{"compound": "Hg3ZnS4", "space_group": "P-43m", "system": "La-for-Hg substitution (La_Hg)", "method": "DD-RSH-CAM", "ε(+1/0) − Ev [eV]": 1.28, "donor ionization energy (+1/0) [eV]": 0.00}
{"compound": "HgGa4As4Se", "space_group": "R3m", "system": "La on Hg's site", "method": "HSE06", "ε(+1/0) − Ev [eV]": 0.98, "donor ionization energy (+1/0) [eV]": 0.00}
{"compound": "CsNbB2O6", "space_group": "Pmn21", "system": "Ba on Cs's site", "method": "r2SCAN with HSE06 band edges", "remark": "further charges may be stable", "ε(+1/0) − Ev [eV]": 3.93}
{"compound": "non-crystalline LaO (atomic ratio La:O = 40:60)", "system": "vanadium-for-La substitution, mean over sites", "method": "r2SCAN", "remark": "the same calculation in HSE06 failed its lab check; a learned potential made the glass", "ε(+2/+1) − Ev [eV]": 2.10, "ε(+1/0) − Ev [eV]": 2.71, "acceptor ionization energy (0/-1) [eV]": 3.27}
{"compound": "CdSnSbP", "space_group": "Cc", "system": "C-for-P substitution (C_P)", "method": "DD-RSH-CAM", "acceptor ionization energy (0/-1) [eV]": 0.02, "Ec − ε(0/-1) [eV]": 0.56}
{"compound": "MgHgSe2", "space_group": "P-4m2", "system": "Al-for-Mg substitution (Al_Mg)", "method": "HSE06", "ε(+1/0) − Ev [eV]": 1.50, "donor ionization energy (+1/0) [eV]": 0.01}
{"compound": "Sr2ZnS3", "space_group": "Pnma", "system": "Zn-site vacancy (V_Zn)", "method": "r2SCAN with HSE06 band edges", "ε(+2/0) − Ev [eV]": 0.62, "Ec − ε(+2/0) [eV]": 2.76, "acceptor ionization energy (0/-1) [eV]": 1.16, "Ec − ε(0/-1) [eV]": 2.22, "ε(-1/-2) − Ev [eV]": 1.18, "Ec − ε(-1/-2) [eV]": 2.20}
{"compound": "BeSiAsP", "space_group": "Cc", "system": "C-for-P substitution (C_P)", "method": "HSE06", "acceptor ionization energy (0/-1) [eV]": 0.05, "Ec − ε(0/-1) [eV]": 1.66}
{"compound": "Ca2AuSb", "space_group": "Fm-3m", "system": "Sn on Sb's site", "method": "HSE06", "acceptor ionization energy (0/-1) [eV]": 0.00, "Ec − ε(0/-1) [eV]": 0.36}
{"compound": "wurtzite AlN", "space_group": "P63mc", "system": "Sc on Al's site next to Zr on Al's site", "method": "HSE06", "ε(+1/0) − Ev [eV]": 4.35, "donor ionization energy (+1/0) [eV]": 1.25, "acceptor ionization energy (0/-1) [eV]": 4.82, "Ec − ε(0/-1) [eV]": 0.78}
{"compound": "MgZn7O8", "space_group": "Cm", "system": "Al-for-Zn substitution (Al_Zn), site 2a at 0.58 0 0.67", "method": "DD-RSH-CAM", "remark": "further charges may be stable", "ε(+1/0) − Ev [eV]": 4.33, "donor ionization energy (+1/0) [eV]": 0.04}
{"compound": "BaCa2Si3O9", "space_group": "P-1", "system": "Li-for-Ca substitution (Li_Ca), site 2i at 0.27 0.22 0.49", "method": "HSE06", "remark": "further charges may be stable", "acceptor ionization energy (0/-1) [eV]": 1.00, "Ec − ε(0/-1) [eV]": 5.51}